DFT results

- ordered AgGa0.5Al0.5Te2 (space group I-4, tetragonal), Vac_Ag, 2c position, (x, y, z) = (0, 0.5, 0.25), growth chemical potentials minimizing the defect's E_form: r2SCAN+rVV10 with HSE06 band edges formation energy with Fermi level in mid gap -0.20 eV
- O6Te2Ti (space group P2_1/c, monoclinic), conduction-band electrons: r2SCAN with spin–orbit coupling Seebeck coefficient at 300 K (doping 1e+18 per cm³) -530 μV/K, Seebeck coefficient at 300 K (doping 1e+19 per cm³) -338 μV/K, Seebeck coefficient at 300 K (doping 1e+20 per cm³) -186 μV/K, Seebeck coefficient at 300 K (doping 1e+21 per cm³) -102 μV/K
- Y6Ru5Pt (space group Immm): r²SCAN wavelength (dip in reflectance) 410 nm, reflectance (dip in reflectance) 36 %
- Lu contact to InAlP2(110): r2SCAN with HSE06 band edges (remark: this method failed a lab check: a barrier's change between two contacts on one III–V crystal; this method failed a lab check: a barrier's change between two nitrides or other such compounds on Si or Ge) electron barrier 0.810 eV, hole barrier 1.42 eV
- magnesium iridium cobalt carbide MgIr2CoC (space group P4/mmm, tetragonal): LDA density of states within about 0.4 eV of the Fermi level 0.611 states/eV per atom
- U6ON5 (space group C2/m): r²SCAN nearest neighbours (U–N) 2.43 Å, nearest neighbours (U–O) 2.46 Å
- Ta3Si2 (space group P4/mbm): r²SCAN mean Bader charge (Ta) 0.81 e, mean Bader charge (Si) -1.21 e
- cesium potassium aluminum arsenide CsK2AlAs2 (space group Ibam, orthorhombic): r2SCAN with spin–orbit coupling r2SCAN gap with the coupling 0.88 eV
- orthorhombic BiNbO4(010)/rhombohedral Al6Ge5(10-11) heterointerface: r2SCAN+rVV10 with HSE06 band edges valence offset (film less substrate) -2.93 eV
- intermetallic AgZnIn (space group P4/nmm, tetragonal): r²SCAN unscreened plasma energy of free electrons 7.28 eV, least unscreened plasma energy over polarisations 5.20 eV, lowest plasmon 10.07 eV, plasmonic quality −ε1/ε2 at 633 nm 1.1, sunlight absorbed by an opaque piece 20 %, daylight through a 10 nm film 13 %
- BrI6IrPt (space group P312, trigonal): r2SCAN+rVV10 formation energy -0.1 eV/atom
- L12 Pt3Ti (space group Pm-3m, cubic), -3% [110] uniaxial strain: vdW-DF3-opt2 mean Fermi velocity 2.468 10⁵ m/s
- Zn0.4375Mg0.5625S0.5625Te0.4375/Cd0.6875Mg0.3125S0.6875Se0.3125 on InP(110): HSE06 with spin–orbit coupling electron barrier from the first layer into the second -0.833 eV, hole barrier from the first layer into the second 0.725 eV, theoretical first layer's gap 2.464 eV, theoretical second layer's gap 2.355 eV
- α-PbO2-type O2Sn (space group Pbcn, orthorhombic): GGA-PBEsol lowest optical phonon at the zone centre (negative if imaginary) 135.7 cm⁻¹
- BiCSc3 (space group Cmcm, orthorhombic): r²SCAN plasma frequency 3.20 eV, rms Fermi velocity 3.63 ×10⁵ m/s, resistivity times mean free path 21.4 ×10⁻¹⁶ Ω m², lowest plasma frequency 1.18 eV, highest plasma frequency 4.84 eV, resistivity times mean free path along best axis 10.4 ×10⁻¹⁶ Ω m²
- hafnium tantalum silicide Hf5TaSi4 (space group P4/m, tetragonal): r²SCAN permittivity at 633 nm (ε1) 3.6, permittivity at 633 nm (ε2) 19
- IrCuAl2 (space group Fm-3m), Zn substituting for Al, 1 in 16: HSE density of states within about 0.4 eV of the Fermi level 0.310 states/eV per atom
- CO2 (space group Pa-3, cubic): LMBJ theoretical band gap 10.6 eV
- ordered Ba1.5Sr3.5In2 (space group C2/m, monoclinic): r²SCAN elastic constant (C11) 28.5 GPa, elastic constant (C12) 13.9 GPa, elastic constant (C13) 12.6 GPa, elastic constant (C22) 35.7 GPa, elastic constant (C23) 9.2 GPa, elastic constant (C33) 28.3 GPa
- AsIrO6Zn (space group P-31c, trigonal), T = 300 K: r²SCAN lattice thermal conductivity within one 100 nm grain (a) 5.6 W/(m K), lattice thermal conductivity within one 100 nm grain (b) 5.6 W/(m K), lattice thermal conductivity within one 100 nm grain (c) 2.8 W/(m K)
- barium strontium oxide BaSr2O3 (space group Immm, orthorhombic): HSE volume 18 Å³/atom
- SbSe2 (space group C2/m, monoclinic): r2SCAN with spin–orbit coupling (remark: The undoped crystal's own electrons and holes change the coefficient by 10 μV/K or more up to 10¹⁹ per cm³ at 900 K, and the second set's often at heavier doping and lower temperature too. Those values hang on the gap, and on giving electrons and holes the same relaxation time. r2SCAN usually makes a gap too narrow. HSE06 gives these bands a gap of 1.14 eV) undoped conductivity over relaxation time (best conducting, 600 K) 0.0037 ×10¹⁸ per Ω m s, undoped conductivity over relaxation time (best conducting, 900 K) 0.11 ×10¹⁸ per Ω m s, undoped conductivity over relaxation time (second, 600 K) 0.0032 ×10¹⁸ per Ω m s, undoped conductivity over relaxation time (second, 900 K) 0.090 ×10¹⁸ per Ω m s, undoped conductivity over relaxation time (third, 600 K) 0.0015 ×10¹⁸ per Ω m s, undoped conductivity over relaxation time (third, 900 K) 0.049 ×10¹⁸ per Ω m s
- intermetallic La3Mg2Ag3In (space group Amm2, orthorhombic): r²SCAN width of hyperbolic range 0.00 eV, mean interband ε2 from 800 to 2500 nm 38
- intermetallic Cu7Sn (space group Fm-3m, cubic): r²SCAN states at the Fermi level per eV per atom of its element (Cu 3d) 0.073, states at the Fermi level per eV per atom of its element (Sn 5s) 0.050, states at the Fermi level per eV per atom of its element (Sn 5p) 0.36
- Cs2FI3V (space group Immm, orthorhombic), +2% [010] uniaxial strain: GGA-PBEsol (remark: without LO-TO splitting) highest zone-center phonon 302 cm-1
- LaZn5 on GaN(000-1): r²SCAN interface energy 1.04 J/m²
- AuBrCl2Rb4 (space group I4/mmm, tetragonal): r2SCAN+rVV10 shifted to the HSE06 gap refractive index at long wavelengths 1.72, electronic permittivity 2.97, refractive index at 589 nm 1.78, birefringence at long wavelengths 0.010, birefringence at 589 nm 0.016, Abbe number 18
- BaMgMo2O8 (space group P-3m1): r²SCAN gap slope with pressure 10.6 meV/GPa, theoretical gap slope with log volume -0.63 eV, theoretical least direct gap slope with log volume -0.64 eV, hydrostatic bulk modulus 59.5 GPa
- RhPd6Zn5 (space group Cmmm): r²SCAN states at the Fermi level per eV per atom of its element (Rh 4d) 1.94, states at the Fermi level per eV per atom of its element (Pd 4d) 0.26, states at the Fermi level per eV per atom of its element (Zn 3d) 0.008
- As2O8ScV (space group C2/m, monoclinic): PET-OMat-S (machine-learned potential) volume 13 Å³/atom
- CuGeS3 (space group P21/m): r2SCAN+rVV10 nearest neighbours (Ge–S) 2.22 Å, nearest neighbours (Cu–S) 2.28 Å
- lithium indium bromide LiIn2Br3 (space group Pnma, orthorhombic): r2SCAN+rVV10 mean Bader charge (Li) 0.89 e, mean Bader charge (In) 0.73 e, mean Bader charge (Br) -0.78 e